DFT results

zinc-blende HgS
functional: DFT (PBEsol)
unit cell volume: 204.7 Å³
number of formula units Z: 4
volume per atom: 25.59 Å³

Bi₂BAlO₆ (P4/mmm)
functional: CHGNet 0.3.0 (machine-learned potential)
unit cell volume (Z = 1): 102.2 Å³
volume per atom: 10.22 Å³

ordered Si₀.₇₅Ge₀.₂₅O₂ (Pmmm)
functional: BEEF-vdW
unit cell volume: 101.5 Å³
number of atoms in the cell: 12

GdAg2 (I4/mmm)
functional: optB88-vdW
unit cell volume: 132.7 Å³
number of formula units Z: 2
volume per atom: 22.11 Å³

In₄O₃Te₃ (Cm)
functional: DFT (PBEsol)
unit cell volume: 455.3 Å³
number of formula units Z: 2
volume per atom: 22.76 Å³

AlCdIr₂ (Cmmm)
functional: r2SCAN+SOC
unit cell volume (8 atoms): 119.8 Å³

SnCl₄ (P2/c)
functional: vdW-DF-cx
unit cell volume: 269.1 Å³
number of atoms in the cell: 10

terbium gallium garnet (Ga₅Tb₃O₁₂)
functional: SevenNet-0 (machine-learned potential)
unit cell volume: 1926 Å³
number of formula units Z: 8
volume per atom: 12.04 Å³

ZrNb2C3 (Immm)
functional: PET-OMAD-S (machine-learned potential)
unit cell volume (Z = 2): 138.2 Å³

Ca₂Cs₄Cl₄IBr₃ (Amm2)
functional: r2SCAN meta-GGA
unit cell volume: 1085 Å³
number of formula units Z: 2
volume per atom: 38.75 Å³

antifluorite Na₂S
functional: PBE0
unit cell volume: 277.4 Å³
number of atoms in the cell: 12

WNb₂CN₂ (Amm2)
functional: r2SCAN meta-GGA
unit cell volume (Z = 2): 129.4 Å³

AlHf₃N (Cmcm)
functional: r2SCAN meta-GGA
unit cell volume: 332.4 Å³
number of formula units Z: 4

NbRuO₄ (P4̄2₁m)
functional: r2SCAN+D3(BJ)-ATM
unit cell volume (12 atoms): 132.3 Å³

Al₇As₄Sb₃ (R3m)
functional: GAM
unit cell volume (hexagonal axes): 1129 Å³
number of formula units Z: 3
volume per atom: 26.89 Å³

VNbIr₂O₈ (Pmmm)
functional: DFT-LDA
unit cell volume: 125.3 Å³
number of atoms in the cell: 12
volume per atom: 10.44 Å³